Cu₃TmBa₂O₆ [P4/mmm] | r²SCAN | phonon band center 263 cm-1 | Debye temperature from the first moment of the phonon density of states 505 K | largest phonon band gap 0 cm-1 | zero-point energy (ZPE) 49.0 meV per atom | mass-specific isochoric heat capacity at 298 K 0.348 J/(g K)
Cu₃AgF₆ [C2/m] | r²SCAN | phonon band center 210 cm-1 | Debye temperature from the first moment of the phonon density of states 403 K | largest phonon band gap 0 cm-1 | zero-point energy (ZPE) 39.1 meV per atom | mass-specific isochoric heat capacity at 298 K 0.544 J/(g K)